Simulation summary

Ba2Lu2O5 (space group P4/mmm); DFT-r2SCAN; calculated smallest direct gap: 2.428 eV
C6H8Al2O4 (space group P-1), at 3 gigapascals; LC-ωPBE; calculated smallest direct gap: 9.599 eV
CdZn5Se4Te2 (space group P31m), ε_biax = +1.6% in the (0001) plane; GLLB-SC; calculated smallest direct gap: 1.615 eV
Ge3N4, film, in (0001) orientation,, thickness ≈ 8 Å; DFT-PBEsol; calculated smallest direct gap: 0.757 eV